Calculated properties

r2SCAN with HSE06 band edges run on La₃CoWO₆S₃ (P6₃/m, hexagonal), N incorporated on the O sublattice (N_O) (remark: further charges may be stable) finished: E_ZPL (electron capture, initial charge 0) = 1.48 eV, Franck–Condon relaxation energy on electron trapping by the 0 charge state = 0.39 eV, mean phonon energy ħω for electron capture at q = 0 = 35 meV, S (Huang–Rhys, lower bound) for e⁻ capture at q = 0 = 10.9, classical activation energy for non-radiative electron capture by a centre of charge 0 = 0.76 eV, free-to-bound emission peak (radiative electron capture, initial q = 0) = 1.09 eV
r2SCAN+U run on Cs₂KU₂O₇ (Cmcm, orthorhombic) finished: per-atom electron population of the occupied U(5f) states = 2.5, mean energy of the filled uranium 5f states measured from the valence band edge = -2.20 eV, per-atom electron population of the occupied O(2p) states = 4.7, mean energy of the filled oxygen 2p states measured from the valence band edge = -2.79 eV
r2SCAN+D3(BJ) run on ordered TaWS₃.₅Se₀.₅ (Cm, monoclinic), nanosheet, 1L (remark: doubtful) finished: E_vac − E_CBM = 5.71 eV
HSE06 run on RbKO (Pnma, orthorhombic) finished: computed direct gap Eg^dir = 3.59 eV, computed band gap with SOC = 3.59 eV